First-principles data

TiTe5 (space group Cmcm), (021) surface
functional: r2SCAN+D4
hydrogen adsorption energy E$_{ads}$ using this trial's XC functional: 0.31 eV